MgZnTe2 [P-4m2] by r2SCAN+rVV10 -> maximum phonon frequency 306 cm-1, frequency of the highest longitudinal optical (LO) mode at the Γ point 306 cm-1, mean phonon frequency 144 cm-1, θD (from mean phonon frequency) 277 K, largest gap in the vibrational density of states (VDOS) 55 cm-1, ZPE 26.8 meV atom⁻¹
SrCo(CO3)2 [P-1], (1 -1 1) facet, O-terminated, with O and SrCoC2O2 beneath, from the bulk band edges by r2SCAN+U -> CBM depth below vacuum 2.22 eV
Cu2Sb3 [R-3c], (10-11) facet, thickness t = 14.0 Å by HISS -> density of states within about 0.2 eV of the Fermi energy 0.325 states/eV per atom
CoNiBe2 [P4/mmm] by r2SCAN meta-GGA -> minimum over directions of the r2SCAN phonon-limited resistivity ρ at room temperature 5.78 micro-ohm cm
V2SbO6 [P42nm], recoil-free γ-ray resonance absorption by antimony-121 by r2SCAN meta-GGA -> Sb isomer shift δ (vs. InSb) 7.38 mm/s, Mössbauer quadrupole coupling of antimony -2.44 mm/s, zz component of the Sb electric-field-gradient tensor in its principal axis system 5.57 ×10²¹ V/m², antimony electric field gradient (EFG) asymmetry parameter 0.47
Co4Ni3Pd [C2/m] by r2SCAN meta-GGA -> elastic constant C44 81.1 GPa, elastic constant C55 68.2 GPa, elastic constant C66 75.6 GPa, elastic constant C15 9.7 GPa, elastic constant C25 -45.3 GPa, elastic constant C35 35.3 GPa
K3CeF7 [Cm] by r2SCAN meta-GGA -> convex hull distance ΔE_hull 5 meV atom⁻¹, cohesive energy 4.67 eV/atom, mass per unit volume 3.10 g/cc
CoTaTe2 [P3m1], electron carriers by r2SCAN + spin-orbit coupling (remark: The undoped crystal's own electrons and holes change the coefficient by 10 μV/K or more up to 10¹⁹ per cm³ at 600 K and up to 10²⁰ at 900 K, and the second set's often at heavier doping and lower temperature too. Those values, of which some even have their sign reversed, hang on the gap, and on giving electrons and holes the same relaxation time. r2SCAN usually makes a gap too narrow. HSE06 gives these bands a gap of 0.70 eV) -> Seebeck coefficient at 900 K and a carrier concentration of 1e+18 cm⁻³ 17 μV K⁻¹, Seebeck coefficient at 900 K and a carrier concentration of 1e+19 cm⁻³ -26 μV K⁻¹, Seebeck coefficient at 900 K and a carrier concentration of 1e+20 cm⁻³ -282 μV K⁻¹, Seebeck coefficient at 900 K and a carrier concentration of 1e+21 cm⁻³ -216 μV K⁻¹
Ba2LaTaO6 [P21/c], self-trapped hole by r2SCAN meta-GGA -> self-trapping energy EST 0.67 eV, trap level above the valence band edge 2.05 eV, strain energy of the distorted lattice 1.38 eV
Li3Sc2(PO4)3 [P21/c] by HSE06 hybrid DFT -> computed bandgap energy 6.98 eV
Pt2BiSb [P-6m2], neutral O interstitial, 32-atom cell by r2SCAN meta-GGA -> displacement d_max of the most displaced host atom 0.512 Å
FeCo3 [P21/m] by r2SCAN meta-GGA -> zz component of the Fe electric-field-gradient tensor in its principal axis system 0.92 ×10²¹ V/m², iron electric field gradient (EFG) asymmetry parameter 0.71